Calculations on Sn4PdRh (P4/mmm) with r2SCAN yield a DOS at the Fermi level (SOC included) of 0.36 per eV per atom.
Calculations on Ag3YSe3 (R-3) with HSE06 with spin–orbit coupling yield an undoped electrical conductivity over relaxation time at 900 K of 0.00049 ×10¹⁸ per Ω m s.
Calculations on PbCd3Zn2Se6 (Cm) with HLE16 (remark: doubtful) yield a hole eff. mass (directional harmonic avg.) of 2.001 mₑ.
With r2SCAN+rVV10, we obtain for I41/amd TiO2(112) on monolayer MoS2 (remark: this method missed its lab check) a film electronic permittivity (out-of-plane) of 5.97.
With r2SCAN+rVV10, we obtain for glassy silicon aluminum oxynitride (Al/(Si+Al) = 0.33, N/(N+O) = 0.37) (remark: a learned potential made the glass; this method failed its lab check; its conductivities tend to be low) a thermal conductivity at 300 K from Allen-Feldman theory of 1.20 W/(m·K) and a Dth at 300 K of 0.573 mm²/s.
Calculations on AlGaSe3 (Cmc21) with r2SCAN+rVV10 yield a density ρ of 4.84 g/cm3, a formation energy with respect to competing phases of 15 meV atom⁻¹ and an atomization energy per atom of 3.81 eV per atom.
Calculations on p-type conduction in AlIn2Sb3 (I-4m2) with r2SCAN with spin–orbit coupling (remark: The undoped crystal's own electrons and holes change the coefficient by 10 μV/K or more up to 10¹⁹ per cm³ at 900 K, and the second set's often at heavier doping and lower temperature too. Those values hang on the gap, and on giving electrons and holes the same relaxation time. r2SCAN usually makes a gap too narrow. HSE06 gives these bands a gap of 0.70 eV) yield a thermoelectric power at 600 K and a carrier density of 1e+18 cm⁻³ of 490 uV/K, a thermoelectric power at 600 K and a carrier density of 1e+19 cm⁻³ of 308 uV/K, a thermoelectric power at 600 K and a carrier density of 1e+20 cm⁻³ of 146 uV/K and a thermoelectric power at 600 K and a carrier density of 1e+21 cm⁻³ of 52 uV/K.
With HSE06, we obtain for SnZnK2O4 (I-4) a calculated smallest valence-to-conduction band separation at the same k-point of 3.47 eV, a calculated E_gap with SO coupling of 3.47 eV and a calculated minimum direct band gap with spin-orbit coupling of 3.47 eV.
With r2SCAN+rVV10, we obtain for NiC2N2H4S4 (P21/c) a calculated smallest valence-to-conduction band separation at the same k-point of 1.56 eV.
With r2SCAN, we obtain for ordered CoGa0.2Al0.8 (P4/mmm) a logarithmic volume derivative of the magnetic moment of 4.63 and a bulk modulus of 174 GPa.
With r2SCAN, we obtain for Ni2ThH2 (P6/mmm) a shear modulus of elasticity of 28.0 GPa, a tensile modulus of 78.7 GPa, a Poisson ratio of 0.41, a density ρ of 10.3 g/cm3, a bulk modulus of 141 GPa and a Ranganathan–Ostoja-Starzewski anisotropy index of 1.2.
With HLE17, we obtain for SnSi11 (Pmm2) (on the lattice of GeSi11) a calculated minimum direct energy gap of 1.039 eV.